Heusler Rh2MnGe (Fm-3m) by r²SCAN → unit cell volume 220.0 Å³, number of atoms in the cell 16
cubic K8LiV4Mn3H24 (Pm-3m) by r2SCAN+rVV10 → unit cell volume 475.6 Å³, number of atoms in the cell 40
hexagonal MgAuB4 (P6/mmm) by GGA-PBEsol → unit cell volume 58.58 Å³, number of atoms in the cell 6
Na2PbReCl8 (P2/m) by r2SCAN+rVV10 → unit cell volume (12 atoms) 315.2 Å³
hexagonal YScO3 (P63/mmc) by r²SCAN → unit cell volume 135.8 Å³, number of atoms in the cell 10, volume per atom 13.58 Å³
trigonal PbIn2Zr2S4 (P-3m1) by GGA-PBEsol → unit cell volume 214.8 Å³, number of atoms in the cell 9
monoclinic Ni2AlP (P21/c) by r2SCAN+rVV10 → unit cell volume 193.7 Å³, number of atoms in the cell 16, volume per atom 12.11 Å³
MgScCo2Ni2 (Imm2) by GGA-PBEsol → unit cell volume (12 atoms) 154.0 Å³